DFT results

Crystal & Symmetry & Method & Remark & Result \\
\hline
MgLaAgGa2 & I-4m2 & TPSS & - & conventional cell volume (10 atoms) 215.5 Å³ \\
C15 CaAl2 & Fd-3m & r2SCAN meta-GGA & - & conventional cell volume 508.6 Å³; number of atoms in the cell 24 \\
BaGeSi5N8 & Cc & HSE06 hybrid DFT & - & conventional cell volume (60 atoms) 734.4 Å³ \\
La2Se2HF & P-6m2 & SevenNet-l3i5 (machine-learned potential) & - & conventional cell volume 123.9 Å³; number of formula units Z 1; volume per atom 20.64 Å³ \\
SrMgCdInSn & C2 & PET-OMAD-S (machine-learned potential) & - & conventional cell volume 268.0 Å³; number of atoms in the cell 10 \\
AgAlS2 & P3m1 & r2SCAN meta-GGA & - & conventional cell volume (4 atoms) 73.18 Å³ \\
K2PrErSe4 & P2/m & r²SCAN+rVV10 & - & conventional cell volume (Z = 1) 235.6 Å³ \\
Cs3Co2O5 & C2 & r²SCAN+U & - & conventional cell volume (40 atoms) 857.2 Å³ \\
Nb2CN & Pm & r2SCAN meta-GGA & - & conventional cell volume (Z = 4) 176.9 Å³; volume per atom 11.06 Å³ \\
Au2InSb & Pm & PET-OMat-S (machine-learned potential) & doubtful: it relaxed to a cell whose proportions differ from the given one's by over 8% & conventional cell volume (Z = 1) 91.19 Å³ \\
LuAlTe & P4/nmm & DFT (PBEsol) & - & conventional cell volume 141.5 Å³; number of formula units Z 2 \\
FeTaMoO6 & P42nm & r²SCAN+U & - & conventional cell volume 205.2 Å³; number of atoms in the cell 18 \\
FeTaN2 & P-6m2 & MACE-MPA-0 (machine-learned potential) & - & conventional cell volume (4 atoms) 41.52 Å³; volume per atom 10.38 Å³ \\
TiTaNb & Fmm2 & r2SCAN meta-GGA & - & conventional cell volume 213.4 Å³; number of formula units Z 4 \\
YCu2ScTeSe3 & Pm & HSE06 hybrid DFT & - & conventional cell volume (16 atoms) 384.8 Å³ \\
InBPSb & P-4m2 & mBEEF & - & conventional cell volume 165.4 Å³; number of atoms in the cell 8 \\
Ag3CuAl2 & Pm & DFT (PBEsol) & - & conventional cell volume 91.18 Å³; number of atoms in the cell 6 \\
ordered InAs0.5Sb0.5 & P3m1 & DFT (PBEsol) & - & conventional cell volume (4 atoms) 125.6 Å³ \\
HfZrTi2N4 & Cmmm & r2SCAN meta-GGA & - & conventional cell volume 172.8 Å³; number of formula units Z 2 \\
wurtzite mercury selenide & - & PET-OMAD-S (machine-learned potential) & - & conventional cell volume 115.3 Å³; number of formula units Z 2 \\
Dy6CdTiO12 & Cm & r2SCAN meta-GGA & - & conventional cell volume 542.0 Å³; number of atoms in the cell 40 \\
fcc calcium & - & MEAM (force field) & - & conventional cell volume (4 atoms) 173.8 Å³; volume per atom 43.45 Å³ \\
Cs2MoLiF6 & Fm-3m & MACE-MPA-0 (machine-learned potential) & - & conventional cell volume 710.6 Å³; number of formula units Z 4; volume per atom 17.77 Å³ \\
BaAg5Zn2 & Immm & PET-OMAD-S (machine-learned potential) & - & conventional cell volume 322.8 Å³; number of formula units Z 2 \\